Crystal, Space group, Method, 5d-projected local density of states at the Fermi level per eV per platinum atom, 3p-projected local density of states at the Fermi level per eV per silicon atom
PtSi, P4/nmm, r2SCAN, 0.064, 0.10